First-principles data

1. GaSb (gallium antimonide): revPBE E$_{form}$ -0.2 eV/atom; vs lab value: formation enthalpy = -41.8 kJ/mol (298 K)
2. Hg$_2$Ga$_3$AlIn$_2$ (Immm, orthorhombic): SevenNet-l3i5 (machine-learned potential) E$_{form}$ 0.0 eV/atom
3. InSbSe$_3$ (Cmc2$_1$, orthorhombic): PBEsol+D3(BJ) (remark: doubtful: it includes the strain energy of another functional's geometry) E$_{form}$ -0.3 eV/atom
4. GeS2 (I41/acd): hybrid DFT (HSE06) E$_{form}$ -0.4 eV/atom; vs lab value: GeS2 (phase not stated): formation enthalpy = -125.4 kJ/mol (298 K)
5. La4Rh4AlIn (C2/m): DFT-PBEsol E$_{form}$ -0.7 eV/atom
6. CaBi$_2$ (Cmcm, orthorhombic): r2SCAN+rVV10 E$_{form}$ -0.6 eV/atom
7. ErMoB3 (P21/m): DFT (r2SCAN) E$_{form}$ -0.7 eV/atom
8. Cd$_3$Sc$_3$As$_3$SeS$_2$ (Cm, monoclinic): DFT (r2SCAN) E$_{form}$ -1.0 eV/atom
9. Ir$_2$TaGa (I4/mmm, tetragonal): DFT (r2SCAN) E$_{form}$ -0.7 eV/atom
10. Sr$_3$Cr$_2$NbO$_9$ (P$\bar{3}$m1, trigonal): r2SCAN+U E$_{form}$ -3.0 eV/atom
11. YRhSn (Pnma, orthorhombic): DFT (r2SCAN) E$_{form}$ -0.9 eV/atom
12. CaRuO$_4$ (I4$_1$/a, tetragonal): DFT (r2SCAN) E$_{form}$ -1.8 eV/atom
13. Ni$_3$Cu$_7$ (C2/m, monoclinic): DFT (r2SCAN) E$_{form}$ 0.0 eV/atom
14. CsGaBr4 (Pnma): r2SCAN+D3(BJ)-ATM E$_{form}$ -1.6 eV/atom
15. GeSi (P63mc): hybrid DFT (HSE06) E$_{form}$ 0.0 eV/atom
16. TiBeB (P6$_3$/mmc, hexagonal): DFT (r2SCAN) E$_{form}$ -0.6 eV/atom